Calculated properties

## MgZn5 (space group R32, No. 155)
rev-vdW-DF2 results
unit-cell volume (hexagonal axes, Z = 3): 283.1 Å³

## K2MnI5 (space group I4mm, No. 107)
DFT-PBEsol results
unit-cell volume: 651.6 Å³
number of atoms in the cell: 16
volume per atom: 40.73 Å³